1. K3LaAc2S6 in C2/m, no. 12: r²SCAN+rVV10 V_zz at the La nucleus 5.67 ×10²¹ V/m², η of the EFG at La 0.16, magnitude of the La quadrupole coupling constant 28.3 MHz, highest nuclear quadrupole resonance frequency of lanthanum 6.04 MHz, V_zz at the Ac nucleus 13.8 ×10²¹ V/m², η of the EFG at Ac 0.16
2. Tl2PbOsO6 in R-3, no. 148: DFT-r2SCAN V_zz at the Tl nucleus 6.92 ×10²¹ V/m², η of the EFG at Tl 0.00, η of the EFG at Pb 0.00, V_zz at the O nucleus 2.47 ×10²¹ V/m², η of the EFG at O 0.59
3. SrIn3Ga in I4mm: DFT-r2SCAN V_zz at the Sr nucleus 1.47 ×10²¹ V/m², η of the EFG at Sr 0.00, magnitude of the Sr quadrupole coupling constant 10.8 MHz, highest nuclear quadrupole resonance frequency of strontium 1.81 MHz, V_zz at the Ga nucleus -2.04 ×10²¹ V/m², η of the EFG at Ga 0.00
4. CuC2N3 in Cmcm: r²SCAN+rVV10 V_zz at the Cu nucleus -12.5 ×10²¹ V/m², η of the EFG at Cu 0.01, magnitude of the Cu quadrupole coupling constant 66.3 MHz, highest nuclear quadrupole resonance frequency of copper 33.1 MHz, V_zz at the C nucleus -2.48 ×10²¹ V/m², η of the EFG at C 0.21
5. Ti3SnH in Pm-3m, no. 221: DFT-r2SCAN V_zz at the Ti nucleus -3.79 ×10²¹ V/m², η of the EFG at Ti 0.05, magnitude of the Ti quadrupole coupling constant 22.7 MHz, highest nuclear quadrupole resonance frequency of titanium 4.85 MHz, V_zz at the Sn nucleus 0.78 ×10²¹ V/m², η of the EFG at Sn 0.00
6. Bi2Ti4O11 in C2/m: DFT-r2SCAN V_zz at the Bi nucleus -56.6 ×10²¹ V/m², η of the EFG at Bi 0.53, magnitude of the Bi quadrupole coupling constant 577 MHz, highest nuclear quadrupole resonance frequency of bismuth 94.0 MHz
7. NiTi2O5 in Cmcm: r²SCAN+U V_zz at the Ni nucleus 3.13 ×10²¹ V/m², η of the EFG at Ni 0.87, magnitude of the Ni quadrupole coupling constant 12.3 MHz, highest nuclear quadrupole resonance frequency of nickel 6.87 MHz, V_zz at the Ti nucleus 1.61 ×10²¹ V/m², η of the EFG at Ti 0.36
8. Mo2Mn5SiB2 in P4/mbm, no. 127: DFT-r2SCAN V_zz at the Mo nucleus 7.85 ×10²¹ V/m², η of the EFG at Mo 0.03, magnitude of the Mo quadrupole coupling constant 4.18 MHz, highest nuclear quadrupole resonance frequency of molybdenum 1.25 MHz, V_zz at the Si nucleus 0.34 ×10²¹ V/m², η of the EFG at Si 0.00
9. La6PtSb2 in P-62m, no. 189: r²SCAN+rVV10 V_zz at the Sb nucleus 0.94 ×10²¹ V/m², magnitude of the Sb quadrupole coupling constant 12.4 MHz, highest nuclear quadrupole resonance frequency of antimony 3.46 MHz
10. CaPdAl3 in P2_1/m, no. 11: DFT-r2SCAN V_zz at the Ca nucleus 2.57 ×10²¹ V/m², η of the EFG at Ca 0.02, magnitude of the Ca quadrupole coupling constant 2.54 MHz, highest nuclear quadrupole resonance frequency of calcium 0.544 MHz, V_zz at the Pd nucleus -2.59 ×10²¹ V/m², η of the EFG at Pd 0.75
11. YRuGe in I4/mmm: DFT-r2SCAN V_zz at the Y nucleus -4.28 ×10²¹ V/m², η of the EFG at Y 0.00, V_zz at the Ru nucleus 4.48 ×10²¹ V/m², η of the EFG at Ru 0.02, magnitude of the Ru quadrupole coupling constant 49.9 MHz, highest nuclear quadrupole resonance frequency of ruthenium 15.0 MHz
12. Ni2AuAl in P4/mmm, no. 123: DFT-r2SCAN V_zz at the Ni nucleus -0.73 ×10²¹ V/m², η of the EFG at Ni 0.00, magnitude of the Ni quadrupole coupling constant 2.85 MHz, highest nuclear quadrupole resonance frequency of nickel 1.42 MHz, V_zz at the Al nucleus 0.59 ×10²¹ V/m², η of the EFG at Al 0.00
13. ScCuIn in P-62m: DFT-r2SCAN V_zz at the Sc nucleus 0.95 ×10²¹ V/m², η of the EFG at Sc 0.93, magnitude of the Sc quadrupole coupling constant 5.03 MHz, highest nuclear quadrupole resonance frequency of scandium 0.978 MHz, V_zz at the In nucleus -6.92 ×10²¹ V/m², η of the EFG at In 1
14. Ca2B2O5 (dicalcium diborate) in P-1, no. 2: DFT-r2SCAN V_zz at the Ca nucleus 1.93 ×10²¹ V/m², η of the EFG at Ca 0.09, magnitude of the Ca quadrupole coupling constant 1.91 MHz, highest nuclear quadrupole resonance frequency of calcium 0.408 MHz, V_zz at the B nucleus 2.47 ×10²¹ V/m², η of the EFG at B 0.81
15. Ag6AuBi in P4/mmm, no. 123: DFT-r2SCAN V_zz at the Bi nucleus 15.9 ×10²¹ V/m², η of the EFG at Bi 0.00, magnitude of the Bi quadrupole coupling constant 163 MHz, highest nuclear quadrupole resonance frequency of bismuth 27.1 MHz
16. ScIn2Al in P4/mmm: DFT-r2SCAN V_zz at the Sc nucleus 0.20 ×10²¹ V/m², η of the EFG at Sc 0.00, magnitude of the Sc quadrupole coupling constant 1.05 MHz, highest nuclear quadrupole resonance frequency of scandium 0.225 MHz, V_zz at the In nucleus 10.2 ×10²¹ V/m², η of the EFG at In 0.21
17. Li2CeCl6 in P-31c, no. 163: r²SCAN+rVV10 V_zz at the Ce nucleus 7.40 ×10²¹ V/m², η of the EFG at Ce 0.00, V_zz at the Cl nucleus 2.48 ×10²¹ V/m², η of the EFG at Cl 0.38, magnitude of the Cl quadrupole coupling constant 4.89 MHz, highest nuclear quadrupole resonance frequency of chlorine 2.50 MHz
18. Ti4SiN2 in Cmcm, no. 63: DFT-r2SCAN V_zz at the Si nucleus -0.68 ×10²¹ V/m², η of the EFG at Si 0.82, V_zz at the N nucleus -1.26 ×10²¹ V/m², η of the EFG at N 0.58, magnitude of the N quadrupole coupling constant 0.621 MHz, highest nuclear quadrupole resonance frequency of nitrogen 0.556 MHz
19. Fe(HF2)F2 in C2/c, no. 15: r²SCAN+U+rVV10 V_zz at the Fe nucleus -1.92 ×10²¹ V/m², η of the EFG at Fe 0.39, V_zz at the H nucleus 0.96 ×10²¹ V/m², η of the EFG at H 0.12, magnitude of the H quadrupole coupling constant 0.066 MHz, highest nuclear quadrupole resonance frequency of hydrogen 0.052 MHz
20. Ba2Ir3PdSb4 in P-4m2, no. 115: DFT-r2SCAN V_zz at the Ba nucleus -2.31 ×10²¹ V/m², η of the EFG at Ba 0.73, magnitude of the Ba quadrupole coupling constant 13.2 MHz, highest nuclear quadrupole resonance frequency of barium 7.16 MHz, V_zz at the Pd nucleus 4.84 ×10²¹ V/m², η of the EFG at Pd 0.00
21. Sr12Ag6Al in Im-3, no. 204: DFT-r2SCAN V_zz at the Sr nucleus 2.32 ×10²¹ V/m², η of the EFG at Sr 0.94, magnitude of the Sr quadrupole coupling constant 17.1 MHz, highest nuclear quadrupole resonance frequency of strontium 2.64 MHz, V_zz at the Ag nucleus 7.09 ×10²¹ V/m², η of the EFG at Ag 0.20
22. YPdCu2Ga4 in R-3m: DFT-r2SCAN V_zz at the Y nucleus -0.81 ×10²¹ V/m², η of the EFG at Y 0.00, V_zz at the Pd nucleus -3.71 ×10²¹ V/m², η of the EFG at Pd 0.00, magnitude of the Pd quadrupole coupling constant 59.2 MHz, highest nuclear quadrupole resonance frequency of palladium 17.8 MHz
23. Ca3AgSn12 in P4/mmm: DFT-r2SCAN V_zz at the Ag nucleus -0.40 ×10²¹ V/m², η of the EFG at Ag 0.00
24. ZrAuB in Cmcm, no. 63: DFT-r2SCAN V_zz at the Zr nucleus -1.89 ×10²¹ V/m², η of the EFG at Zr 0.58, magnitude of the Zr quadrupole coupling constant 8.04 MHz, highest nuclear quadrupole resonance frequency of zirconium 2.28 MHz, V_zz at the B nucleus 0.58 ×10²¹ V/m²
25. Y6SnAs2S3 in C2/m: DFT-r2SCAN V_zz at the Sn nucleus 3.19 ×10²¹ V/m², η of the EFG at Sn 0.44, V_zz at the As nucleus 2.08 ×10²¹ V/m², η of the EFG at As 0.18, magnitude of the As quadrupole coupling constant 15.6 MHz, highest nuclear quadrupole resonance frequency of arsenic 7.86 MHz
26. Rb2Np3ZrO12 in R-3m, no. 166: r²SCAN+U V_zz at the Rb nucleus 0.069 ×10²¹ V/m², η of the EFG at Rb 0.03, magnitude of the Rb quadrupole coupling constant 0.222 MHz, highest nuclear quadrupole resonance frequency of rubidium 0.111 MHz, V_zz at the Zr nucleus 1.68 ×10²¹ V/m², η of the EFG at Zr 0.01
27. SrPtCu2 in R3m, no. 160: DFT-r2SCAN V_zz at the Sr nucleus -8.91 ×10²¹ V/m², η of the EFG at Sr 0.00, magnitude of the Sr quadrupole coupling constant 65.7 MHz, highest nuclear quadrupole resonance frequency of strontium 11.0 MHz
28. Li4Y3ScTe8 in R-3m, no. 166: r²SCAN+rVV10 V_zz at the Y nucleus -0.56 ×10²¹ V/m², η of the EFG at Y 0.70, V_zz at the Sc nucleus -0.43 ×10²¹ V/m², η of the EFG at Sc 0.00, magnitude of the Sc quadrupole coupling constant 2.30 MHz, highest nuclear quadrupole resonance frequency of scandium 0.494 MHz
29. PbTe3 in Im-3m, no. 229: r²SCAN+rVV10 V_zz at the Pb nucleus 0.00 ×10²¹ V/m², V_zz at the Te nucleus -37.5 ×10²¹ V/m², η of the EFG at Te 0.00
30. Sc3MoMn8 in P1, no. 1: DFT-r2SCAN V_zz at the Mo nucleus 2.22 ×10²¹ V/m², η of the EFG at Mo 0.91, magnitude of the Mo quadrupole coupling constant 1.18 MHz, highest nuclear quadrupole resonance frequency of molybdenum 0.317 MHz
31. CuSn(NH3)2(OH)6 in P-1: r²SCAN+U+rVV10 V_zz at the N nucleus -4.58 ×10²¹ V/m², η of the EFG at N 0.19, magnitude of the N quadrupole coupling constant 2.26 MHz, highest nuclear quadrupole resonance frequency of nitrogen 1.81 MHz, V_zz at the Cu nucleus -11.1 ×10²¹ V/m², η of the EFG at Cu 0.28
32. Ag3NbSe4 in P-43m, no. 215: r²SCAN+rVV10 V_zz at the Ag nucleus -4.22 ×10²¹ V/m², η of the EFG at Ag 0.00, V_zz at the Nb nucleus 0.00 ×10²¹ V/m², V_zz at the Se nucleus -4.07 ×10²¹ V/m², η of the EFG at Se 0.00